PET-OMat-S (machine-learned potential) gives TiCr5Ga2 [P-4m2] a unit-cell volume of 101.9 Å³ and a number of atoms in the cell of 8.
MACE-MPA-0 (machine-learned potential) gives TiMo3 [Pm-3n] a unit-cell volume of 126.9 Å³ and a number of formula units Z of 2.
DFT (r2SCAN) gives La3TaS7 [P63mc] a unit-cell volume (Z = 2) of 555.7 Å³.
HISS gives Cd7Cu [Cmmm] a unit-cell volume of 333.9 Å³ and a number of formula units Z of 2.
DFT (LDA) predicts that AgCuZn4 [P4/mmm] has a unit-cell volume (Z = 1) of 95.20 Å³ and a volume per atom of 15.87 Å³.
DFT (r2SCAN) predicts that BaZr27Bi18N18 [P3m1] has a unit-cell volume of 1373 Å³ and a number of formula units Z of 1.
DFT (PBEsol) gives Mg3Se2S [Cm] a unit-cell volume of 298.7 Å³, a number of formula units Z of 2 and a volume per atom of 24.89 Å³.
MACE-MPA-0 (machine-learned potential) gives LaIrGe [P63/mmc] a unit-cell volume of 137.7 Å³ and a number of atoms in the cell of 6.